Calculated properties

crystal & space group & method & result \\
\hline
Sr3VSb3 & C2/m & DFT (r2SCAN) & volume of the unit cell (Z = 4) 996.5 Å³ \\
CuP$_{2}$O$_{6}$ & C2/c & DFT (r2SCAN) & volume of the unit cell (Z = 8) 860.4 Å³; volume per atom 11.95 Å³ \\
SnSi$_{2}$Ge$_{3}$ & C222 & GFN1-xTB (tight binding) & volume of the unit cell (Z = 4) 586.4 Å³ \\
MgMnGeO$_{5}$ & C2/c & PBE+U & volume of the unit cell 351.4 Å³; number of atoms in the cell 32; volume per atom 10.98 Å³ \\
BaCu$_{2}$O$_{2}$ & I4$_{1}$/amd & PET-OMat-S (machine-learned potential) & volume of the unit cell 340.5 Å³; number of atoms in the cell 20 \\
Si$_{6}$C$_{5}$Sn & P3m1 & r²SCAN+rVV10 & volume of the unit cell 152.3 Å³; number of formula units Z 1 \\
AlB2-type VB2 & P6/mmm & DFT (r2SCAN) & volume of the unit cell 23.32 Å³; number of formula units Z 1 \\
Ga$_{3}$AsP$_{2}$O$_{12}$ & C2 & DFT (r2SCAN) & volume of the unit cell (36 atoms) 474.4 Å³ \\